Within PET-OMAD-S (machine-learned potential), SrPtGa (space group P-6m2) is found to have a unit cell volume (3 atoms) of 70.88 Å³. Within r2SCAN+rVV10, Ag3SbO4 (space group P4122) is found to have a unit cell volume (Z = 4) of 438.4 Å³.